At the r2SCAN level, Ag<sub>4</sub>ZnIn<sub>2</sub> [C2/m, No. 12] shows a volume of 19 A^3/atom.

According to r2SCAN, Ta<sub>6</sub>VOs [I4/mmm, No. 139] has a lightness (L*) of 78, a CIELAB a* (+ red, − green) of 1, a b* of 1 and a colour coordinate C* (CIELAB) of 2.